Simulation summary

With r²SCAN+rVV10, we obtain for CaLaCu (No. 107) a Ca 3d projected DOS at the Fermi level (states/eV per Ca atom) of 0.51, a La 5d projected DOS at the Fermi level (states/eV per La atom) of 1.55, a La 4f projected DOS at the Fermi level (states/eV per La atom) of 0.12 and a Cu 3d projected DOS at the Fermi level (states/eV per Cu atom) of 0.14. Calculations on V12CoGa3 (No. 47) with DFT-r2SCAN yield a bulk modulus under hydrostatic loading of 171 GPa. With r²SCAN+U ΔSCF, scaled to measurement, we obtain for BaCaSiO4 (No. 19) an est. first 4f-to-5d transition energy of Ce(III) in absorption of 3.40 eV. Calculations on BaIn3Sn2 (No. 12) with DFT-r2SCAN yield an elastic constant C46 of 3.0 GPa.